Formula & Symmetry & Functional & Remark & Energy of formation [eV/atom] \\
\hline
MnGaO3 & P63/mmc & r2SCAN meta-GGA & - & -2.0 \\
trigonal gold scandium selenide AuScSe$_{2}$ & P3m1, trigonal & DFT (PBEsol) & - & -0.9 \\
MgZnBeS3 & P21/c & r2SCAN+rVV10 & - & -1.1 \\
hexagonal zirconium gold aluminum silicide Zr$_{3}$AuAl$_{3}$Si$_{2}$ & P-62m, hexagonal & PET-OMat-S (machine-learned potential) & - & -0.6 \\
cubic ScPtCuAl intermetallic & F-43m, cubic & r2SCAN meta-GGA & - & -0.9 \\
hexagonal yttrium silicide YSi$_{2}$ & P6/mmm, hexagonal & r2SCAN meta-GGA & - & -0.5 \\
monoclinic rubidium mercury technetium chloride Rb$_{2}$HgTcCl$_{6}$ & C2/m, monoclinic & r2SCAN+rVV10 & - & -1.5 \\
LuAsTe & P4/nmm & r2SCAN meta-GGA & - & -1.2 \\
TaTi4WRu6 & Imm2 & HSE06 hybrid DFT & - & -0.7 \\
KDyO2 & R-3m & DFT (PBEsol) & - & -2.8 \\
tetragonal TaNi intermetallic & P4/mmm, tetragonal & r2SCAN+rVV10 & - & -0.1 \\
orthorhombic rubidium lithium hafnium sulfide RbLiHfS$_{3}$ & Cmcm, orthorhombic & r2SCAN meta-GGA & - & -1.7 \\
tetragonal niobium ruthenium zinc germanide NbRu$_{4}$Zn$_{2}$Ge & P4/mmm, tetragonal & r2SCAN meta-GGA & - & -0.3 \\
triclinic GaPOS$_{3}$ & P1, triclinic & DFT-LDA & - & -0.9 \\
Pt3Cu5 & R-3m & PET-OMAD-S (machine-learned potential) & - & -0.1 \\
IrAl3 & Cmcm & vdW-DF2 & doubtful: it includes the strain energy of another functional's geometry & -0.6 \\